{"formula": "BaPa(PO₄)₂", "sg": "C2/c, No. 15", "xc": "r²SCAN", "⟨V_Bader⟩(Ba) [Å3]": 24.2, "⟨V_Bader⟩(Pa) [Å3]": 16.4, "⟨V_Bader⟩(P) [Å3]": 2.7, "⟨V_Bader⟩(O) [Å3]": 14.3}
{"formula": "Na₃EuF₇", "sg": "Cm, No. 8", "xc": "r²SCAN", "average electron effective mass [m_e]": 14.00}
{"formula": "Sc₅Au₄Al", "sg": "P4/mmm, No. 123", "xc": "r²SCAN", "remark": "metallic, and in good metals electrons carry most of the heat", "Pugh ratio (K/G)": 2.79, "longitudinal sound velocity [km s⁻¹]": 4.22, "transverse sound velocity [km s⁻¹]": 2.08, "Debye sound velocity v_D [km s⁻¹]": 2.33, "Debye temperature (Θ_D) [K]": 258, "minimum lattice thermal conductivity κ_min [W/(m K)]": 0.65}
{"formula": "PdAu₄Al", "sg": "Amm2, No. 38", "xc": "r²SCAN", "shear modulus [GPa]": 22.0, "tensile modulus [GPa]": 63.0, "Poisson ratio": 0.43, "density [g/cm3]": 15.5, "inverse volume compressibility [GPa]": 156, "universal elastic anisotropy (A_U)": 2.2}